CaGaIrO₆ [#163], calculated at 600 K by DFT (r2SCAN) -> phonon thermal conductivity 2.2 W m⁻¹ K⁻¹, lattice thermal conductivity without isotope scattering 2.2 W m⁻¹ K⁻¹, lattice thermal conductivity at a grain size of 100 nm 1.9 W m⁻¹ K⁻¹, thermal diffusivity α (lattice only) 0.73 mm²/s, volumetric heat capacity at constant volume 3.07 MJ/(m³ K), heat-capacity-weighted anharmonic phonon linewidth as a percentage of frequency 7.2
La₂MoO₈Si [#14], calculated at 600 K by DFT (r2SCAN) -> phonon thermal conductivity 1.2 W m⁻¹ K⁻¹, lattice thermal conductivity without isotope scattering 1.2 W m⁻¹ K⁻¹, lattice thermal conductivity at a grain size of 100 nm 1.2 W m⁻¹ K⁻¹, thermal diffusivity α (lattice only) 0.43 mm²/s, volumetric heat capacity at constant volume 2.81 MJ/(m³ K), heat-capacity-weighted anharmonic phonon linewidth as a percentage of frequency 5.8
HfO₄Sn [#109], calculated at 600 K by DFT (r2SCAN) -> lattice thermal conductivity κ_L in the a direction 8.2 W m⁻¹ K⁻¹, lattice thermal conductivity along [010] 8.2 W m⁻¹ K⁻¹, lattice part of the thermal conductivity along c 11 W m⁻¹ K⁻¹
O₆PdRb₂Tl₂ [#12], calculated at 300 K by DFT (r2SCAN) -> phonon thermal conductivity 2.8 W m⁻¹ K⁻¹, lattice thermal conductivity without isotope scattering 2.8 W m⁻¹ K⁻¹, lattice thermal conductivity at a grain size of 100 nm 2.0 W m⁻¹ K⁻¹, thermal diffusivity α (lattice only) 1.4 mm²/s, volumetric heat capacity at constant volume 2.07 MJ/(m³ K), heat-capacity-weighted anharmonic phonon linewidth as a percentage of frequency 2.3
Ca₅Sr₃Te₈ [#166], calculated at 300 K by r2SCAN+rVV10 -> lattice thermal conductivity κ_L in the a direction 5.4 W m⁻¹ K⁻¹, lattice thermal conductivity along [010] 5.4 W m⁻¹ K⁻¹, lattice part of the thermal conductivity along c 6.4 W m⁻¹ K⁻¹
AcOBr [P4/nmm], at 600 K by DFT (r2SCAN) -> lattice thermal conductivity κ_L in the a direction 3.1 W m⁻¹ K⁻¹, lattice thermal conductivity along [010] 3.1 W m⁻¹ K⁻¹, lattice part of the thermal conductivity along c 0.75 W m⁻¹ K⁻¹
PtSn₄ [#68], calculated at 300 K by DFT (r2SCAN) (remark: metallic, and in good metals electrons carry most of the heat; the lattice part leaves out scattering by electrons, so may be too high) -> lattice thermal conductivity κ_L in the a direction 3.4 W m⁻¹ K⁻¹, lattice thermal conductivity along [010] 1.8 W m⁻¹ K⁻¹, lattice part of the thermal conductivity along c 2.9 W m⁻¹ K⁻¹
Mg₃N₂ [#167], calculated at 300 K by DFT (r2SCAN) -> lattice thermal conductivity κ_L in the a direction 16 W m⁻¹ K⁻¹, lattice thermal conductivity along [010] 16 W m⁻¹ K⁻¹, lattice part of the thermal conductivity along c 17 W m⁻¹ K⁻¹
sigma-AlTa₂, calculated at 300 K by DFT (r2SCAN) (remark: metallic, and in good metals electrons carry most of the heat; the lattice part leaves out scattering by electrons, so may be too high) -> lattice thermal conductivity κ_L in the a direction 16 W m⁻¹ K⁻¹, lattice thermal conductivity along [010] 16 W m⁻¹ K⁻¹, lattice part of the thermal conductivity along c 33 W m⁻¹ K⁻¹ [experiment: thermal conductivity 11.1 W/(m K)]
O₁₁PbTa₄ [#155], calculated at 300 K by DFT (r2SCAN) -> lattice thermal conductivity κ_L in the a direction 1.5 W m⁻¹ K⁻¹, lattice thermal conductivity along [010] 1.5 W m⁻¹ K⁻¹, lattice part of the thermal conductivity along c 2.5 W m⁻¹ K⁻¹
gamma-CuMoO₄ [#2], calculated at 300 K by DFT (r2SCAN) -> phonon thermal conductivity 2.9 W m⁻¹ K⁻¹, lattice thermal conductivity without isotope scattering 2.9 W m⁻¹ K⁻¹, lattice thermal conductivity at a grain size of 100 nm 2.2 W m⁻¹ K⁻¹, thermal diffusivity α (lattice only) 1.2 mm²/s, volumetric heat capacity at constant volume 2.45 MJ/(m³ K), heat-capacity-weighted anharmonic phonon linewidth as a percentage of frequency 2.8
Ca₅Se₆Sn [#12], calculated at 300 K by r2SCAN+rVV10 -> lattice thermal conductivity κ_L in the a direction 4.6 W m⁻¹ K⁻¹, lattice thermal conductivity along [010] 4.4 W m⁻¹ K⁻¹, lattice part of the thermal conductivity along c 4.6 W m⁻¹ K⁻¹
AsGeP [#5], calculated at 600 K by r2SCAN+rVV10 -> lattice thermal conductivity κ_L in the a direction 2.5 W m⁻¹ K⁻¹, lattice thermal conductivity along [010] 10 W m⁻¹ K⁻¹, lattice part of the thermal conductivity along c 9.6 W m⁻¹ K⁻¹
cementite-type CCo₃, calculated at 300 K by DFT (r2SCAN) (remark: metallic, and in good metals electrons carry most of the heat; the lattice part leaves out scattering by electrons, so may be too high) -> phonon thermal conductivity 4.3 W m⁻¹ K⁻¹, lattice thermal conductivity without isotope scattering 4.3 W m⁻¹ K⁻¹, lattice thermal conductivity at a grain size of 100 nm 3.5 W m⁻¹ K⁻¹, thermal diffusivity α (lattice only) 1.1 mm²/s, volumetric heat capacity at constant volume 3.91 MJ/(m³ K), heat-capacity-weighted anharmonic phonon linewidth as a percentage of frequency 3.3
stranskiite (As₂CuO₈Zn₂), calculated at 600 K by DFT (r2SCAN) -> lattice thermal conductivity κ_L in the a direction 3.7 W m⁻¹ K⁻¹, lattice thermal conductivity along [010] 3.0 W m⁻¹ K⁻¹, lattice part of the thermal conductivity along c 2.3 W m⁻¹ K⁻¹
Ba₃Mg₂Sb₄ [#12], calculated at 600 K by r2SCAN+rVV10 (remark: metallic, and in good metals electrons carry most of the heat; the lattice part leaves out scattering by electrons, so may be too high) -> phonon thermal conductivity 1.0 W m⁻¹ K⁻¹, lattice thermal conductivity without isotope scattering 1.0 W m⁻¹ K⁻¹, lattice thermal conductivity at a grain size of 100 nm 0.86 W m⁻¹ K⁻¹, thermal diffusivity α (lattice only) 0.87 mm²/s, volumetric heat capacity at constant volume 1.17 MJ/(m³ K), heat-capacity-weighted anharmonic phonon linewidth as a percentage of frequency 3.2
CsO₈S₂V [#147], calculated at 300 K by r2SCAN+U -> lattice part of the thermal conductivity along c 0.93 W m⁻¹ K⁻¹
La₄O₄Se₃ [#38], calculated at 300 K by DFT (r2SCAN) -> lattice thermal conductivity κ_L in the a direction 4.6 W m⁻¹ K⁻¹, lattice thermal conductivity along [010] 5.9 W m⁻¹ K⁻¹, lattice part of the thermal conductivity along c 2.8 W m⁻¹ K⁻¹
La5Y3O12 [I212121], at 300 K by DFT (r2SCAN) -> phonon thermal conductivity 5.6 W m⁻¹ K⁻¹, lattice thermal conductivity without isotope scattering 5.6 W m⁻¹ K⁻¹, lattice thermal conductivity at a grain size of 100 nm 3.1 W m⁻¹ K⁻¹, thermal diffusivity α (lattice only) 2.7 mm²/s, volumetric heat capacity at constant volume 2.06 MJ/(m³ K), heat-capacity-weighted anharmonic phonon linewidth as a percentage of frequency 2.1
bowieite (Rh₂S₃), calculated at 300 K by DFT (r2SCAN) -> phonon thermal conductivity 21 W m⁻¹ K⁻¹, lattice thermal conductivity without isotope scattering 22 W m⁻¹ K⁻¹, lattice thermal conductivity at a grain size of 100 nm 10 W m⁻¹ K⁻¹, thermal diffusivity α (lattice only) 9.5 mm²/s, volumetric heat capacity at constant volume 2.25 MJ/(m³ K), heat-capacity-weighted anharmonic phonon linewidth as a percentage of frequency 0.41
SrY2O4 [Pnma], at 600 K by DFT (r2SCAN) -> lattice thermal conductivity κ_L in the a direction 1.8 W m⁻¹ K⁻¹, lattice thermal conductivity along [010] 3.5 W m⁻¹ K⁻¹, lattice part of the thermal conductivity along c 1.7 W m⁻¹ K⁻¹
Ba₄HfO₆ [#167], calculated at 600 K by DFT (r2SCAN) -> lattice thermal conductivity κ_L in the a direction 1.2 W m⁻¹ K⁻¹, lattice thermal conductivity along [010] 1.2 W m⁻¹ K⁻¹, lattice part of the thermal conductivity along c 1.7 W m⁻¹ K⁻¹
MgZn2N2 [P-3m1], at 300 K by DFT (r2SCAN) -> phonon thermal conductivity 3.7 W m⁻¹ K⁻¹, lattice thermal conductivity without isotope scattering 3.7 W m⁻¹ K⁻¹, lattice thermal conductivity at a grain size of 100 nm 3.1 W m⁻¹ K⁻¹, thermal diffusivity α (lattice only) 1.2 mm²/s, volumetric heat capacity at constant volume 3.13 MJ/(m³ K), heat-capacity-weighted anharmonic phonon linewidth as a percentage of frequency 7.8
GdBiO4 [P21/c], at 300 K by DFT (r2SCAN) -> phonon thermal conductivity 3.1 W m⁻¹ K⁻¹, lattice thermal conductivity without isotope scattering 3.1 W m⁻¹ K⁻¹, lattice thermal conductivity at a grain size of 100 nm 2.3 W m⁻¹ K⁻¹, thermal diffusivity α (lattice only) 1.3 mm²/s, volumetric heat capacity at constant volume 2.43 MJ/(m³ K), heat-capacity-weighted anharmonic phonon linewidth as a percentage of frequency 2.4
MnTa2Se4 [C2/m], at 600 K by DFT (r2SCAN) (remark: metallic, and in good metals electrons carry most of the heat; the lattice part leaves out scattering by electrons, so may be too high) -> lattice thermal conductivity κ_L in the a direction 1.0 W m⁻¹ K⁻¹, lattice thermal conductivity along [010] 2.1 W m⁻¹ K⁻¹, lattice part of the thermal conductivity along c 1.7 W m⁻¹ K⁻¹
GaHfIrRu [#216], calculated at 600 K by DFT (r2SCAN) -> phonon thermal conductivity 6.6 W m⁻¹ K⁻¹, lattice thermal conductivity without isotope scattering 6.7 W m⁻¹ K⁻¹, lattice thermal conductivity at a grain size of 100 nm 5.3 W m⁻¹ K⁻¹, thermal diffusivity α (lattice only) 2.5 mm²/s, volumetric heat capacity at constant volume 2.67 MJ/(m³ K), heat-capacity-weighted anharmonic phonon linewidth as a percentage of frequency 0.91
Cs3Na2SnP3 [Cmce], at 300 K by r2SCAN+rVV10 -> phonon thermal conductivity 0.90 W m⁻¹ K⁻¹, lattice thermal conductivity without isotope scattering 0.90 W m⁻¹ K⁻¹, lattice thermal conductivity at a grain size of 100 nm 0.70 W m⁻¹ K⁻¹, thermal diffusivity α (lattice only) 0.71 mm²/s, volumetric heat capacity at constant volume 1.27 MJ/(m³ K), heat-capacity-weighted anharmonic phonon linewidth as a percentage of frequency 2.3
ZnFeRhO4 [Imma], at 300 K by r2SCAN+U -> phonon thermal conductivity 25 W m⁻¹ K⁻¹, lattice thermal conductivity without isotope scattering 25 W m⁻¹ K⁻¹, lattice thermal conductivity at a grain size of 100 nm 11 W m⁻¹ K⁻¹, thermal diffusivity α (lattice only) 8.5 mm²/s, volumetric heat capacity at constant volume 2.90 MJ/(m³ K), heat-capacity-weighted anharmonic phonon linewidth as a percentage of frequency 1.0
AgLa₃S₇Sn [#173], calculated at 600 K by DFT (r2SCAN) -> lattice thermal conductivity κ_L in the a direction 0.76 W m⁻¹ K⁻¹, lattice thermal conductivity along [010] 0.76 W m⁻¹ K⁻¹, lattice part of the thermal conductivity along c 1.2 W m⁻¹ K⁻¹
Er3CrS6 [Pnnm], at 600 K by DFT (r2SCAN) -> lattice thermal conductivity κ_L in the a direction 0.78 W m⁻¹ K⁻¹, lattice thermal conductivity along [010] 0.95 W m⁻¹ K⁻¹, lattice part of the thermal conductivity along c 2.5 W m⁻¹ K⁻¹
B₃O₉RbSr₄ [#40], calculated at 600 K by DFT (r2SCAN) -> phonon thermal conductivity 0.92 W m⁻¹ K⁻¹, lattice thermal conductivity without isotope scattering 0.93 W m⁻¹ K⁻¹, lattice thermal conductivity at a grain size of 100 nm 0.87 W m⁻¹ K⁻¹, thermal diffusivity α (lattice only) 0.34 mm²/s, volumetric heat capacity at constant volume 2.68 MJ/(m³ K), heat-capacity-weighted anharmonic phonon linewidth as a percentage of frequency 7.3
CrN₃Sr₂ [#2], calculated at 300 K by DFT (r2SCAN) -> phonon thermal conductivity 4.3 W m⁻¹ K⁻¹, lattice thermal conductivity without isotope scattering 4.3 W m⁻¹ K⁻¹, lattice thermal conductivity at a grain size of 100 nm 2.9 W m⁻¹ K⁻¹, thermal diffusivity α (lattice only) 2.1 mm²/s, volumetric heat capacity at constant volume 2.07 MJ/(m³ K), heat-capacity-weighted anharmonic phonon linewidth as a percentage of frequency 2.0